DFT results

When Rb$_{2}$Li$_{3}$I$_{5}$ (space group C2/m) is calculated with r2SCAN+rVV10, the atomic volume is 35.4 Å^3/atom.
We ran r²SCAN on Ti$_{6}$Ga$_{2}$H (space group P$\bar{3}$m1) and found that its atomic volume is 14.5 Å^3/atom.
We ran r²SCAN on LaSc2Ga4 (space group Immm) and found that its atomic volume is 21.8 Å^3/atom.
When Ag$_{2}$TlSe$_{2}$ (space group I4/mmm) is calculated with GGA-PBEsol, the atomic volume is 23.0 Å^3/atom.
We ran r²SCAN on EuMgPb$_{2}$ (space group P4/mmm) and found that its atomic volume is 28.0 Å^3/atom.
When PdO$_{2}$F (space group C222$_{1}$) (+3% equibiaxial strain in (010)) is calculated with r2SCAN+SOC, the atomic volume is 12.1 Å^3/atom.
When CoAl$_{2}$ (space group Fm$\bar{3}$m) is calculated with LDA, the atomic volume is 14.3 Å^3/atom.
We ran r²SCAN on Na$_{3}$PbTi$_{2}$(CN$_{2}$)$_{6}$ (space group P$\bar{3}$1m) and found that its atomic volume is 12.7 Å^3/atom.
When Sc$_{2}$FeRh$_{9}$ (space group P4/mmm) is calculated with r²SCAN, the atomic volume is 14.4 Å^3/atom.
When SrVF$_{6}$ (space group R$\bar{3}$m) (+2% equibiaxial strain in (11$\bar{2}$0)) is calculated with r²SCAN, the atomic volume is 12.9 Å^3/atom.
When AgCu$_{2}$I$_{4}$ (space group P$\bar{4}$2m) (-1.2% equibiaxial strain in (001)) is calculated with GGA-PBEsol, the atomic volume is 30.6 Å^3/atom.
We ran r²SCAN on Y$_{6}$GaP$_{2}$Se$_{3}$ (space group C2/m) and found that its atomic volume is 24.0 Å^3/atom.
When YBi$_{3}$O$_{4}$Cl$_{4}$ (space group Pmm2) is calculated with r2SCAN+rVV10, the atomic volume is 18.3 Å^3/atom.
When Y$_{2}$Ni$_{15}$Cu$_{2}$ (space group R$\bar{3}$m) is calculated with r²SCAN, the atomic volume is 12.3 Å^3/atom.
When Mn$_{2}$Co$_{2}$IrPtAl$_{2}$ (space group P$\bar{4}$m2) is calculated with r²SCAN, the atomic volume is 13.0 Å^3/atom.
We ran r2SCANh on HgSi$_{2}$O$_{5}$ (space group P2$_{1}$/c) and found that its atomic volume is 14.6 Å^3/atom.
We ran GGA-PBEsol on Nb$_{10}$SnPb (space group C2/m) (remark: doubtful: it relaxed to a cell whose proportions differ from the given one's by over 8%) and found that its atomic volume is 18.2 Å^3/atom.
When TiRhPdZn (space group I-4m2) is calculated with r²SCAN, the atomic volume is 14.2 Å^3/atom.
When AgInZrTe$_{4}$ (space group P1) is calculated with r2SCAN+rVV10, the atomic volume is 32.3 Å^3/atom.
When CuIn2Bi (space group R3m) (+1.2% biaxial strain in the (0001) plane) is calculated with GGA-PBEsol, the atomic volume is 24.3 Å^3/atom.
When In4Sb3Se (space group Pmm2) is calculated with r²SCAN, the atomic volume is 27.7 Å^3/atom.
When CsHgAlF$_{6}$ (space group Imma) is calculated with r²SCAN, the atomic volume is 16.0 Å^3/atom.
When HgNbO$_{3}$ (space group Pm$\bar{3}$m) is calculated with r²SCAN, the atomic volume is 12.9 Å^3/atom.
We ran r²SCAN on YFe$_{4}$Zn (space group F$\bar{4}$3m) and found that its atomic volume is 14.9 Å^3/atom.